Calculated properties

monoclinic TiPdAu<sub>4</sub> (C2/m) / r2SCAN meta-GGA / Ti 3d orbital occupancy per atom: 2.8 / DOS-weighted average of E − E<sub>F</sub> over occupied Ti 3d states: -2.18 eV / Pd 4d orbital occupancy per atom: 9.4 / DOS-weighted average of E − E<sub>F</sub> over occupied Pd 4d states: -2.68 eV / Au 5d orbital occupancy per atom: 9.7 / DOS-weighted average of E − E<sub>F</sub> over occupied Au 5d states: -4.80 eV
orthorhombic GdNi (Cmcm) / r2SCAN meta-GGA / average QTAIM atomic volume of Gd: 19.4 Å^3 / average QTAIM atomic volume of Ni: 21.3 Å^3
half-Heusler MgCuSb (F-43m) / r2SCAN meta-GGA / TCR at room temperature: 0.36 % per K / volume resistivity at 77 K: 4.3 uOhm cm / 300 K resistivity of a 8 nm line along the most conductive of the three axes: 80 uOhm cm / current-weighted carrier mean free path ℓ (300 K): 27 nm / Drude relaxation time at room temperature: 40 fs / electron thermal conductivity k<sub>e</sub> at room temperature (WF law): 28 W m-1 K-1
triclinic KPuSn<sub>2</sub>F<sub>8</sub> (P-1) / r2SCAN+U / convex hull distance ΔE<sub>hull</sub>: 74 meV/atom / density ρ: 5.17 g/cm^3
monoclinic LiAc<sub>2</sub>RuO<sub>6</sub> (C2/m) / r2SCAN + spin-orbit coupling / magneto-crystalline anisotropy energy density K<sub>MCA</sub>: 0.14 MJ/m³ / E<sub>MCA</sub>: 0.11 meV per magnetic atom
GeB2O3F2 (P31m) / r2SCAN+rVV10 / cell volume per atom: 9.6 Å³ per atom
hexagonal ordered NaTa<sub>0.5</sub>Nb<sub>0.5</sub>O<sub>2</sub> (P-6m2) / r2SCAN meta-GGA / density ρ: 7.30 g/cm^3 / energy relative to competing phases: 22 meV/atom / cohesion energy: 5.93 eV/atom
Na2LaYTeS3 (Pm) / B1WC / calculated energy band gap: 2.33 eV
cubic Sr<sub>4</sub>CaNb<sub>3</sub>O<sub>12</sub> (Im-3m) / r2SCAN meta-GGA / interband contribution to ε<sub>2</sub> at 0.5 eV: 0.62 / interband contribution to ε<sub>2</sub> at 0.75 eV: 0.00 / interband contribution to ε<sub>2</sub> at 1 eV: 0.00 / interband contribution to ε<sub>2</sub> at 1.25 eV: 0.05 / interband contribution to ε<sub>2</sub> at 1.5 eV: 0.33 / interband contribution to ε<sub>2</sub> at 2 eV: 0.11
monoclinic AcCrO<sub>4</sub>F (C2/m) / r2SCAN meta-GGA / cell volume per atom: 18.5 Å³ per atom
tetragonal RbKGa<sub>3</sub> (I4/mmm) / r2SCAN meta-GGA / electron effective mass: 0.23 m_e
rhombohedral ordered Mg<sub>0.5</sub>Cd<sub>0.25</sub>Zn<sub>0.25</sub>O (R-3m) / PET-OMat-S (machine-learned potential) / bulk modulus B: 146 GPa
trigonal RbTlRuBr<sub>6</sub> (P312) / r2SCAN+rVV10 / distance between the nearest ruthenium and bromine atoms: 2.50 angstrom / distance between the nearest thallium and bromine atoms: 2.86 angstrom / distance between the nearest rubidium and bromine atoms: 3.36 angstrom
cubic NaNiH<sub>3</sub> (Pm-3m) / r2SCAN+U and HSE06 / high-frequency dielectric constant: 6.72 / ionic part of the relative permittivity: 2.45 / optical refractive index: 2.59 / birefringence: 0.000 / sub-gap reflectivity R: 0.196 / clamped-ion polarisability: 6.25 Å³ per formula unit
Ti<sub>3</sub>SiC<sub>2</sub> (0001) [P6<sub>3</sub>/mmc]/GeTe (111) [Fm-3m] / r2SCAN+rVV10 / smallest cross-interface atomic separation: 2.73 angstrom / interfacial dipole energy: 0.52 eV
tetragonal PbY<sub>5</sub>Te<sub>4</sub> (I4/m) / r2SCAN+rVV10 / electronic DOS at the Fermi energy: 0.43 per eV per atom